Compound; Space group; Case; Method; Remark; Result; expt.
La-Co-Pt-Al compound LaCo2PtAl2; Cccm, No. 66; -; OFR2; -; cell volume per atom 16.0 A^3/atom; -
Ir4Si5; P21/m; -; DFT-r2SCAN; -; "rms vibrational amplitude of iridium along a single axis at T = 0 K 0.028 Å; rms vibrational amplitude of silicon along a single axis at T = 0 K 0.044 Å"; -
ordered Ga0.875Al0.125Sb; F-43m, No. 216; -; DFT-r2SCAN; -; formation energy from the elements -0.24 eV atom⁻¹; -
RbBi(SCN)4; P21212; -; DFT-r2SCAN; -; "energy above the ground-state hull 250 meV per atom; cohesive energy E_c 4.62 eV atom⁻¹; mass density 3.02 g/cm^3; heat of formation with spin-orbit effects included 0.016 eV atom⁻¹"; -
magnesium phosphide MgP2; P43212, No. 96; -; DFT-r2SCAN; -; "bulk modulus divided by modulus of rigidity 2.35; longitudinal wave velocity 6.64 km/s; transverse acoustic velocity 3.46 km/s; Debye velocity 3.87 km/s; Debye temperature T_D 405 K; lower limit of lattice thermal conductivity 0.93 W m⁻¹ K⁻¹"; -
Ca-V-Al compound CaV2Al20; Fd-3m, No. 227; -; DFT-r2SCAN; -; formation energy from the elements -0.18 eV atom⁻¹; -
Fe1 Mn1 O12 P3 Ti1; R3c, No. 161; at 300 K; r²SCAN+U; -; "median MFP of heat-carrying phonons 34 nm; v_median of heat-carrying phonons 3.9 km/s; median lifetime of heat-carrying phonons 6.5 ps"; -
ordered Ta0.5Nb0.5Ge0.5Si1.5; P4mm, No. 99; -; SevenNet-0 (machine-learned potential); -; cell volume per atom 15.5 A^3/atom; -
beta-CdP2; P43212, No. 96; -; DFT-r2SCAN; -; static dielectric constant ε_0 10.7; -
mercury niobium sulfide HgNbS2; P63/mmc, No. 194; -; DFT-r2SCAN; -; "spin polarization of the current (negative for minority spin) 0.00 %; smallest principal value of the plasma frequency tensor 0.83 eV; maximum directional plasma frequency ω_p,max 3.78 eV; electron mean free path–resistivity product λρ_0 18.9 10⁻¹⁶ Ω m²; best-axis ρλ product 12.9 10⁻¹⁶ Ω m²; ρ_0λ along the worst transport axis 252.2 10⁻¹⁶ Ω m²"; -
CsOH·3H2O; P21/c, No. 14; interstitial H, in the growth that favours it most; r²SCAN+rVV10 with HSE06 band edges; -; "formation energy in the +1 charge state with the Fermi level at the valence band maximum -2.81 eV; formation energy in the -1 charge state with the Fermi level at the valence band maximum 6.08 eV"; -
Na4 Si2 Sr1 Te6; C2, No. 5; -; r²SCAN+SOC; -; r²SCAN bandgap including SOC 2.16 eV; -
Ag-Cu compound Ag7Cu; P-1, No. 2; neutral Ag monovacancy (site 4 of 4), 24-atom cell; DFT-HSE06; doubtful: the k-mesh, or the interpolation on it, may be too coarse; density of states N(E) averaged over approximately E_F ± 0.4 eV 0.214 states/eV per atom; -
Sn7SiO16; Immm; -; DFT-r2SCAN; -; net spin moment 0.00 Bohr magnetons per atom; -
gadolinium cobalt boride GdCo3B2; P6/mmm, No. 191; -; DFT-r2SCAN; -; ρλ along the worst axis 38.8 ×10⁻¹⁶ Ω m²; -
Au(100) (Fm-3m)/Pb2ZrTiO6(110) (I4mm) [perovskite (100)] stack; -; -; r²SCAN+rVV10; this method failed a lab check: work of separation; work of separation per unit area 1.05 J m⁻²; -
B1 Bi1 Co2 O10 P2; P21/m, No. 11; -; r²SCAN+U; -; "mean Bi Bader volume 19.3 Å³; mean Co Bader volume 9.6 Å³; mean B Bader volume 1.2 Å³; mean P Bader volume 2.7 Å³; mean O Bader volume 13.0 Å³"; -
pyrite-type SiN2; -; N-site P; DFT-HSE06; -; "(+2/+1) charge transition level above the VBM 0.09 eV; (+2/+1) charge transition level below the CBM 6.64 eV; (+1/0) charge transition level above the VBM 0.60 eV; (+1/0) charge transition level below the CBM 6.13 eV"; -
strontium tin sulfide SrSnS2; Cm, No. 8; -; r²SCAN+rVV10; -; "energy above the ground-state hull 30 meV per atom; cohesive energy E_c 4.37 eV atom⁻¹; mass density 4.29 g/cm^3; heat of formation with spin-orbit effects included -1.477 eV atom⁻¹"; -
La-Ti-In compound La3TiIn12; P4/mmm, No. 123; -; DFT-r2SCAN; -; "electron occupation of the 5d subshell per lanthanum atom 2.5; centre of gravity of the occupied La 5d states with respect to the Fermi energy -2.10 eV; electron occupation of the 4f subshell per lanthanum atom 0.1; centre of gravity of the occupied La 4f states with respect to the Fermi energy -1.12 eV; electron occupation of the 3d subshell per titanium atom 2.9; centre of gravity of the occupied Ti 3d states with respect to the Fermi energy -1.23 eV"; -
Mo4 Re1 S9 Te1; Cm, No. 8; -1.6% biaxial strain in the (001) plane; r²SCAN+D3(BJ); -; "density of states N(E) averaged over approximately E_F ± 0.4 eV 0.423 states/eV per atom; spin polarization ratio near the Fermi energy 14.19 %; largest on-site spin moment 0.525 Bohr magnetons"; -
ordered PbZr0.5Ti0.5O3; R3m, No. 160; Fe in an interstitial position; r²SCAN with HSE06 band edges; further charges may be stable; "ZPL position for hole capture by a center of charge +2 2.05 eV; structural relaxation energy after a defect of charge +2 captures a hole 0.60 eV; average phonon energy for hole capture in charge state +2 48 meV; Huang–Rhys factor (lower bound) for hole capture in the +2 charge state 12.5; classical barrier for nonradiative hole capture in charge state +2 0.88 eV; PL peak position for radiative hole capture by the +2 charge state 1.45 eV"; -
α-Al2O3; -; -; Boltzmann equation in r²SCAN; -; "fractional contribution of intermode tunnelling to κ_ph at room temperature from the phonon Boltzmann equation in r2SCAN 1.71 %; highest-to-lowest directional ratio of lattice thermal conductivity κ_l at room temperature obtained by solving the BTE with r2SCAN force constants 1.10; smallest principal value of the lattice thermal conductivity tensor at room temperature from the Boltzmann transport equation with r²SCAN 34.67 W m⁻¹ K⁻¹; mode-averaged phonon linewidth normalized by frequency at room temperature with the r2SCAN meta-GGA 0.7 %; mean phonon thermal conductivity at room temperature calculated with the r2SCAN functional 35.85 W m⁻¹ K⁻¹"; thermal conductivity = 30 W/(m K) (hexagonal)
Fe1 Pb4 S2 Te3; I4mm, No. 107; -; TASK; -; largest on-site spin moment 3.578 Bohr magnetons; -